AlNaSiS<sub>4</sub> (space group I-4, no. 82)
functional: PBE
unit cell volume (14 atoms): 327.0 Å³

HgMgLiAs (space group F-43m, no. 216)
functional: WC
unit cell volume (16 atoms): 297.5 Å³

AlMgBF<sub>8</sub> (space group Cm, no. 8)
functional: HSE06+D3(BJ)
unit cell volume (Z = 2): 283.8 Å³

AlInP2 (space group P-4m2)
functional: GFN1-xTB (tight binding)
unit cell volume (4 atoms): 95.04 Å³

BaCaTi2O6 (space group No. 38)
functional: rigid-ion Morse (force field)
remark: doubtful
unit cell volume: 242.3 Å³
number of atoms in the cell: 20

GaCsSbBr<sub>7</sub> (space group Pnma, no. 62)
functional: r²SCAN+rVV10
unit cell volume (40 atoms): 1398 Å³

As<sub>2</sub>Se<sub>3</sub> (space group Pnma, no. 62)
functional: r²SCAN+rVV10
unit cell volume (20 atoms): 498.6 Å³

Mn<sub>2</sub>LaBa<sub>2</sub>O<sub>7</sub> (space group I4/mmm, no. 139)
functional: PBE+U
unit cell volume (Z = 2): 332.6 Å³

VWTa<sub>2</sub>O<sub>8</sub> (space group P3m1, no. 156)
functional: rev-vdW-DF2
remark: doubtful
unit cell volume (Z = 1): 140.9 Å³

Pb<sub>2</sub>Sn<sub>2</sub>SSe<sub>3</sub> (space group Pm, no. 6)
functional: rev-vdW-DF2
unit cell volume (8 atoms): 220.8 Å³

Ta<sub>2</sub>IrAlO<sub>8</sub> (space group P2, no. 3)
functional: HSE06
unit cell volume: 127.3 Å³
number of atoms in the cell: 12

ZnSr<sub>3</sub>Sb<sub>2</sub>O<sub>9</sub> (space group P-3m1, no. 164)
functional: r2SCAN
unit cell volume (Z = 1): 192.3 Å³